Calculated properties

Calculations on Co₆LiZnGa₄ in I4/mmm (+1% equibiaxial strain in (100), other strain components zero) with LDA yield a DOS within ~0.4 eV of EF of 0.989 states/eV per atom.
Calculations on Fe₂TeS₆ in P4₂/mnm with LDA yield a DOS within ~0.4 eV of EF of 0.739 states/eV per atom, a spin polarisation of the electronic states near the Fermi level of -9.70 % and a largest on-site spin moment of 1.834 μB.